When Li6As2O6SeS [R3] is calculated with MACE-MPA-0 (machine-learned potential) (remark: doubtful: it relaxed to a cell whose proportions differ from the given one's by over 8%), the lowest q = 0 optical phonon frequency ν_opt (minus sign if imaginary) is 36.64 1/cm.
When NbIrCoAl [F-43m] is calculated with optB86b-vdW+SOC, the magnetic moment is 0.49 μ_B/atom.
We ran r²SCAN on PdRhF6 [R-3] (remark: without LO-TO splitting) and found that its maximum zone-center phonon frequency (no LO-TO splitting) is 545 1/cm.
We ran r²SCAN on Y4ZnSb [F-43m] and found that its modulus of the antimony nuclear quadrupole coupling e²Qq/h is 163 MHz and its highest Sb NQR frequency is 48.8 MHz.
We ran r²SCAN+rVV10 on Rb2LiNbSe4 [Fddd] and found that its electron band mass is 1.50 m_e.
When BaNi2In2 [C2/m] is calculated with r²SCAN, the incompressibility is 49 GPa.
When orthorhombic barium orthosilicate is calculated with r²SCAN+rVV10, the G is 42 GPa and the Young modulus is 108 GPa.
When CuMgCoO3 [P4/nmm] is calculated with r²SCAN+U, the mass per unit volume is 5.70 g/cc, the decomposition energy (negative if stable) is 78 meV/atom and the electronic DOS g(E_F) is 0.14 per eV per atom.
When Tl2GeSe3 [P-1] is calculated with r²SCAN and r²SCAN+rVV10, the largest ω_LO among the polar modes is 313 1/cm.
When LaOsSi3 [I4mm] is calculated with PBEsol, the atomic volume is 17.9 Å3/atom.
When C15 MgZn2 is calculated with r²SCAN, the EFG V_zz (Mg) is 0.00 ×10²¹ V/m², the EFG V_zz (Zn) is -1.53 ×10²¹ V/m², the asymmetry parameter of the electric field gradient at Zn is 0.00, the modulus of the zinc nuclear quadrupole coupling e²Qq/h is 4.51 MHz and the highest Zn NQR frequency is 1.35 MHz.
When Au6Zn5 [Immm] is calculated with r²SCAN, the bare Drude plasma energy is 7.85 eV, the lowest principal unscreened plasma frequency is 7.23 eV, the plasmonic quality factor −ε_1/ε_2 at 633 nm is 2.3, the solar energy absorption of an opaque layer is 17 %, the luminous transmittance of a 10 nm thick film is 34 % and the spectral extent of optical hyperbolicity is 0.00 eV.